Simulation summary

Compound  Space group  Theory  Result
ZrRh  #62  r2SCAN  a-axis resistivity at room temperature 30 μΩ·cm; 300 K resistivity in the b direction 28 μΩ·cm; electrical resistivity along the c axis at room temperature 41 μΩ·cm
ScPtIn  #189  r2SCAN  a-axis resistivity at room temperature 72 μΩ·cm; electrical resistivity along the c axis at room temperature 32 μΩ·cm
Co3Ru  P-6m2  PBEsol  a-axis resistivity at room temperature 12 μΩ·cm; electrical resistivity along the c axis at room temperature 50 μΩ·cm
Ca2Pt3Si  #166  r2SCAN  a-axis resistivity at room temperature 29 μΩ·cm; electrical resistivity along the c axis at room temperature 14 μΩ·cm
HfAl4C4  #164  r2SCAN  a-axis resistivity at room temperature 74 μΩ·cm; electrical resistivity along the c axis at room temperature 1900 μΩ·cm